HSE gives Cs₂TeCl₄Br₂ (I4/mmm) a unit cell volume of 646.5 Å³ and a number of atoms in the cell of 18.
r²SCAN predicts that the Ba-Ag-Au compound Ba₂AgAu (Amm2) has a unit cell volume (Z = 2) of 279.3 Å³.
r²SCAN predicts that TeSe (P4/mmm) has a unit cell volume of 54.84 Å³ and a number of atoms in the cell of 2.
GGA-PBEsol gives strontium orthostannate (Fddd) a unit cell volume (56 atoms) of 973.4 Å³ and a volume per atom of 17.38 Å³.